DFT results

| Crystal | Symmetry | Functional | Electronic density of states near the Fermi level (within about 0.2 eV) [states/eV per atom] |
|---|---|---|---|
| rhombohedral RhAl₄ | R-3m | HSE06 | 0.379 |